Na2PtIn (space group F-43m) | r²SCAN | unit-cell volume: 313.3 Å³ | number of formula units Z: 4
Y4NiS3 (space group P2/c) | r²SCAN | unit-cell volume: 345.3 Å³ | number of atoms in the cell: 16 | volume per atom: 21.58 Å³
MgPd2In2 (space group P-3m1) | r²SCAN | unit-cell volume (5 atoms): 96.60 Å³
PtAg3 (space group Pm-3m) | GGA-PBE | unit-cell volume: 68.32 Å³ | number of formula units Z: 1
anti-CdI2-type silver subfluoride | PW91 | unit-cell volume (3 atoms): 46.25 Å³ | volume per atom: 15.42 Å³
RbKNaAs (space group F-43m) | GGA-PBEsol | unit-cell volume: 472.2 Å³ | number of atoms in the cell: 16 | volume per atom: 29.51 Å³
R8 Ge (space group R-3) | Tersoff (force field) | unit-cell volume (hexagonal axes, 24 atoms): 502.2 Å³
CuZn2GaSe4 (space group P2221) | r2SCANh | unit-cell volume (Z = 2): 355.5 Å³
ZrZn2 (space group P63/mmc) | vdW-DF3-opt2 | unit-cell volume (6 atoms): 99.95 Å³
NiSi2 (space group Fm-3m) | GGA-PBEsol | unit-cell volume (Z = 4): 156.7 Å³
ScGa2AlN4 (space group P-42m) | GGA-PBEsol | unit-cell volume: 94.69 Å³ | number of atoms in the cell: 8
Sr6AmO8 (space group Fm-3m) | r²SCAN | unit-cell volume (Z = 4): 1079 Å³
HfZr2VS8 (space group C222) | WC | unit-cell volume (Z = 2): 513.3 Å³ | volume per atom: 21.39 Å³
GaSc3N4 (space group P-43m) | r²SCAN | unit-cell volume: 109.4 Å³ | number of formula units Z: 1 | volume per atom: 13.67 Å³
Zn3Pb5O8 (space group P4mm) | MACE-MPA-0+D3(BJ) (machine-learned potential) | unit-cell volume: 291.7 Å³ | number of atoms in the cell: 16
Cd4SSeTe2 (space group I-42m) | Stillinger-Weber (force field) | unit-cell volume (16 atoms): 478.9 Å³ | volume per atom: 29.93 Å³
GeSiO4 (space group I-4) | r²SCAN | unit-cell volume (12 atoms): 183.3 Å³
La4Al3Cd (space group C2/m) | rev-vdW-DF2 | unit-cell volume (16 atoms): 437.7 Å³ | volume per atom: 27.36 Å³
AgAs3 (space group R-3m) | r2SCAN+D3(BJ)-ATM | unit-cell volume (hexagonal axes, Z = 3): 232.1 Å³
W2CoAl5 (space group P4/mmm) | GGA-PBEsol | unit-cell volume (8 atoms): 114.5 Å³
RbSr2Tl (space group Fm-3m) | r²SCAN | unit-cell volume (16 atoms): 641.6 Å³
CdMg2SeTe2 (space group P3m1) | GGA-PBE | unit-cell volume (Z = 1): 193.8 Å³
Tm2S3 (space group R-3c) | GGA-PBE | unit-cell volume (hexagonal axes): 734.1 Å³ | number of formula units Z: 6
Y2O3 (yttrium oxide) (space group R-3c) | r²SCAN | unit-cell volume (hexagonal axes, Z = 6): 436.8 Å³
NbSn (space group P63/mmc) | r²SCAN | unit-cell volume: 92.40 Å³ | number of formula units Z: 2
Pb2OFI (space group Cmme) | HSE | unit-cell volume (Z = 4): 486.4 Å³
MoReS4 (space group P-3m1) | PBE+D3(BJ) | unit-cell volume (Z = 2): 203.6 Å³ | volume per atom: 16.97 Å³
In2CF2 (space group P-3m1) | GGA-PBEsol | unit-cell volume: 65.47 Å³ | number of atoms in the cell: 5 | volume per atom: 13.09 Å³
WRhPtPd (space group P4mm) | r²SCAN | unit-cell volume: 59.66 Å³ | number of atoms in the cell: 4 | volume per atom: 14.91 Å³
CdGa2Se4 (cadmium gallium selenide) (space group Fmm2) | GGA-PBE | unit-cell volume: 753.0 Å³ | number of formula units Z: 4
Zr8V (space group I4/mmm) | MACE-MPA-0 (machine-learned potential) | unit-cell volume: 401.7 Å³ | number of formula units Z: 2 | volume per atom: 22.32 Å³
Bi2ThO4S (space group R-3m) | r2SCAN+rVV10 | unit-cell volume (hexagonal axes): 405.1 Å³ | number of formula units Z: 3